Task: estimate the DFT (PBEsol) result for CuAl in R-3m.
Answer: lowest zone-center optical phonon frequency (negative if imaginary) 104.3 1/cm, coefficient of linear expansion at 300 K averaged over the three principal axes 17.74 ppm/K, thermodynamic Grüneisen parameter γth at 300 K 2.137, heat capacity Cp at 300 K 47.84 J/(mol K) and entropy (298.15 K) 60.28 J/(mol K)
In the lab, CuAl (C2/m) shows a linear thermal expansion coefficient of 11.9 10⁻⁶/K and a heat capacity of 48.2 J/(mol K) (298 K).

Q: What does PET-OMAD-S (machine-learned potential) give for RbLiS in P4/nmm?
A: The lowest zone-center optical phonon frequency (negative if imaginary) is 74.81 1/cm, the coefficient of linear expansion at 300 K averaged over the three principal axes is 29.11 ppm/K, the linear thermal expansion coefficient perpendicular to the c axis at 300 K is 35.11 ppm/K, the linear thermal expansion coefficient parallel to the c axis at 300 K is 17.12 ppm/K, the thermodynamic Grüneisen parameter γth at 300 K is 1.370 and the heat capacity Cp at 300 K is 71.10 J/(mol K).

Task: estimate the DFT (PBEsol) result for InGaN2 in P-4m2.
Answer: lowest zone-center optical phonon frequency (negative if imaginary) 146.0 1/cm, coefficient of linear expansion at 300 K averaged over the three principal axes 4.051 ppm/K, thermodynamic Grüneisen parameter γth at 300 K 0.817, heat capacity Cp at 300 K 75.52 J/(mol K) and entropy (298.15 K) 79.24 J/(mol K)

Q: What does PET-OMAD-S (machine-learned potential) give for KYS2 in R-3m?
A: The lowest zone-center optical phonon frequency (negative if imaginary) is 102.5 1/cm, the coefficient of linear expansion at 300 K averaged over the three principal axes is 16.48 ppm/K, the linear thermal expansion coefficient perpendicular to the c axis at 300 K is 14.93 ppm/K, the linear thermal expansion coefficient parallel to the c axis at 300 K is 19.58 ppm/K, the thermodynamic Grüneisen parameter γth at 300 K is 1.404 and the heat capacity Cp at 300 K is 95.52 J/(mol K).

Task: estimate the DFT (PBEsol) result for ScAu2 in I4/mmm.
Answer: lowest zone-center optical phonon frequency (negative if imaginary) 98.28 1/cm, coefficient of linear expansion at 300 K averaged over the three principal axes 11.79 ppm/K, linear thermal expansion coefficient perpendicular to the c axis at 300 K 11.51 ppm/K, linear thermal expansion coefficient parallel to the c axis at 300 K 12.36 ppm/K, thermodynamic Grüneisen parameter γth at 300 K 2.180 and heat capacity Cp at 300 K 74.16 J/(mol K)

Q: What does DFT (PBEsol) give for alpha-zirconium (Zr) in P63/mmc?
A: The lowest zone-center optical phonon frequency (negative if imaginary) is 68.20 1/cm, the coefficient of linear expansion at 300 K averaged over the three principal axes is 5.411 ppm/K, the thermodynamic Grüneisen parameter γth at 300 K is 0.869, the heat capacity Cp at 300 K is 25.00 J/(mol K) and the entropy (298.15 K) is 40.93 J/(mol K).
Measurements on Zr (P63/mmc) find a linear thermal expansion coefficient of 5.8 10⁻⁶/K (hexagonal, 273 to 373 K), a Grüneisen parameter of 1.09, a heat capacity of 25.2 J/(mol K) (273 to 373 K) and a standard entropy of 38.99 J/(mol K) (298.15 K).

Q: What does DFT (PBEsol) give for ruthenium aluminide (RuAl) in P213?
A: The lowest zone-center optical phonon frequency (negative if imaginary) is 117.7 1/cm, the coefficient of linear expansion at 300 K averaged over the three principal axes is 7.680 ppm/K, the thermodynamic Grüneisen parameter γth at 300 K is 1.722, the heat capacity Cp at 300 K is 45.84 J/(mol K) and the entropy (298.15 K) is 51.92 J/(mol K).

Q: What does DFT (PBE) give for wurtzite beryllium oxide (BeO)?
A: The lowest zone-center optical phonon frequency (negative if imaginary) is 325.1 1/cm, the coefficient of linear expansion at 300 K averaged over the three principal axes is 4.809 ppm/K, the linear thermal expansion coefficient perpendicular to the c axis at 300 K is 4.975 ppm/K, the linear thermal expansion coefficient parallel to the c axis at 300 K is 4.479 ppm/K, the thermodynamic Grüneisen parameter γth at 300 K is 0.983 and the heat capacity Cp at 300 K is 26.32 J/(mol K).
Experimentally, it has a linear thermal expansion coefficient of 6.8 10⁻⁶/K (298 to 573 K, 99% BeO ceramic), a linear thermal expansion coefficient of 8.5 10⁻⁶/K (hexagonal, single crystal, in the basal plane, 293 to 1073 K), a linear thermal expansion coefficient of 6.7 10⁻⁶/K (along c, 301 to 747 K), a Grüneisen parameter of 1.27 and a heat capacity of 25.76 J/(mol K) (300 K).

Q: What does DFT (PBEsol) give for W3Ni in Pm-3m?
A: The lowest zone-center optical phonon frequency (negative if imaginary) is 152.6 1/cm, the coefficient of linear expansion at 300 K averaged over the three principal axes is 6.637 ppm/K, the thermodynamic Grüneisen parameter γth at 300 K is 2.093, the heat capacity Cp at 300 K is 98.40 J/(mol K) and the entropy (298.15 K) is 143.20 J/(mol K).

Task: estimate the PET-OMAD-S (machine-learned potential) result for InAl2SbAs2 in I-4m2.
Answer: lowest zone-center optical phonon frequency (negative if imaginary) 59.50 1/cm, coefficient of linear expansion at 300 K averaged over the three principal axes 5.014 ppm/K, thermodynamic Grüneisen parameter γth at 300 K 0.594, heat capacity Cp at 300 K 138.18 J/(mol K) and entropy (298.15 K) 202.38 J/(mol K)

Task: estimate the DFT (PBEsol) result for MoRu2Al in Fm-3m.
Answer: lowest zone-center optical phonon frequency (negative if imaginary) 150.7 1/cm, coefficient of linear expansion at 300 K averaged over the three principal axes 7.901 ppm/K, thermodynamic Grüneisen parameter γth at 300 K 2.249, heat capacity Cp at 300 K 95.28 J/(mol K) and entropy (298.15 K) 118.20 J/(mol K)

Q: What does DFT-LDA give for strontium nitride chloride (Sr2NCl) in R-3m?
A: The lowest zone-center optical phonon frequency (negative if imaginary) is 113.7 1/cm, the coefficient of linear expansion at 300 K averaged over the three principal axes is 14.31 ppm/K, the linear thermal expansion coefficient perpendicular to the c axis at 300 K is 12.73 ppm/K, the linear thermal expansion coefficient parallel to the c axis at 300 K is 17.46 ppm/K, the thermodynamic Grüneisen parameter γth at 300 K is 1.468 and the heat capacity Cp at 300 K is 93.76 J/(mol K).

Task: estimate the DFT (PBEsol) result for InBSb2 in P-4m2.
Answer: lowest zone-center optical phonon frequency (negative if imaginary) 34.58 1/cm, coefficient of linear expansion at 300 K averaged over the three principal axes 5.308 ppm/K, thermodynamic Grüneisen parameter γth at 300 K 0.672, heat capacity Cp at 300 K 90.44 J/(mol K) and entropy (298.15 K) 138.96 J/(mol K)

Task: estimate the PET-OMAD-S (machine-learned potential) result for BaClI in P4/nmm.
Answer: lowest zone-center optical phonon frequency (negative if imaginary) 47.96 1/cm, coefficient of linear expansion at 300 K averaged over the three principal axes 29.25 ppm/K, linear thermal expansion coefficient perpendicular to the c axis at 300 K 34.06 ppm/K, linear thermal expansion coefficient parallel to the c axis at 300 K 19.66 ppm/K, thermodynamic Grüneisen parameter γth at 300 K 1.961 and heat capacity Cp at 300 K 76.98 J/(mol K)

Q: What does DFT (PBEsol) give for strontium subnitride (Sr2N) in R-3m?
A: The lowest zone-center optical phonon frequency (negative if imaginary) is 101.4 1/cm, the coefficient of linear expansion at 300 K averaged over the three principal axes is 11.93 ppm/K, the thermodynamic Grüneisen parameter γth at 300 K is 0.688, the heat capacity Cp at 300 K is 70.47 J/(mol K) and the entropy (298.15 K) is 100.38 J/(mol K).

Task: estimate the DFT (PBEsol) result for InAlN2 in R3m.
Answer: lowest zone-center optical phonon frequency (negative if imaginary) 138.6 1/cm, coefficient of linear expansion at 300 K averaged over the three principal axes 3.888 ppm/K, linear thermal expansion coefficient perpendicular to the c axis at 300 K 4.394 ppm/K, linear thermal expansion coefficient parallel to the c axis at 300 K 2.877 ppm/K, thermodynamic Grüneisen parameter γth at 300 K 0.822 and heat capacity Cp at 300 K 71.28 J/(mol K)